Task: estimate the hybrid DFT (HSE06) result for ordered Al0.5In0.5P0.25As0.25Sb0.5 (Fmm2).
Answer: maximum first-shell bond length around phosphorus 2.585 Å